{"formula": "NiTeO3", "sg": "R-3", "xc": "r²SCAN+rVV10", "energy gain of the FM state over the most stable alternative spin configuration [meV per magnetic atom]": -18}
{"formula": "Rb2Co2O5", "sg": "R-3m", "xc": "r²SCAN+U", "energy gain of the FM state over the most stable alternative spin configuration [meV per magnetic atom]": -464.4}
{"formula": "MnFeO3", "sg": "Cc", "xc": "r²SCAN+U", "energy gain of the FM state over the most stable alternative spin configuration [meV per magnetic atom]": -132.6}
{"formula": "ThMnNi4", "sg": "Cmmm", "xc": "r²SCAN", "energy gain of the FM state over the most stable alternative spin configuration [meV per magnetic atom]": 60}
{"formula": "Li2MnCl4", "sg": "C2/m", "xc": "r²SCAN+rVV10", "energy gain of the FM state over the most stable alternative spin configuration [meV per magnetic atom]": -5}
{"formula": "KMn2F6", "sg": "Fm-3m", "xc": "r²SCAN+U", "energy gain of the FM state over the most stable alternative spin configuration [meV per magnetic atom]": 18.5}
{"formula": "Tl2CuO4", "sg": "Cmce", "xc": "r²SCAN", "energy gain of the FM state over the most stable alternative spin configuration [meV per magnetic atom]": -106}
{"formula": "LiVF3", "sg": "Pmn21", "xc": "r²SCAN+U", "energy gain of the FM state over the most stable alternative spin configuration [meV per magnetic atom]": -12}
{"formula": "LaRhBi", "sg": "F-43m", "xc": "r²SCAN+rVV10", "remark": "the magnetic order is undecided", "energy gain of the FM state over the most stable alternative spin configuration [meV per magnetic atom]": 1}
{"formula": "KMnO2", "sg": "Pmc21", "xc": "r²SCAN+U+rVV10", "energy gain of the FM state over the most stable alternative spin configuration [meV per magnetic atom]": -49}
{"formula": "FeAsO4", "sg": "I41md", "xc": "r²SCAN+U", "energy gain of the FM state over the most stable alternative spin configuration [meV per magnetic atom]": -90.6}